First-principles data

At the HSE06 with spin-orbit coupling level, rhombohedral AuBiPb₃S₅ in R3m shows a linear spin-splitting coefficient at the conduction band minimum (HSE06) of 0.23 eV Å, an overall uniaxial spin fraction at the conduction band minimum in HSE06 of 50 %, a difference between the minimum direct gap and the fundamental gap (HSE06+SOC) of 0.20 eV, an overall proportion of VBM spin polarization along one axis from HSE06 of 43 %, a HSE06 VBM valley splitting of 0.000 meV and a HSE06 Rashba fraction of the CBM spin texture of 100 %.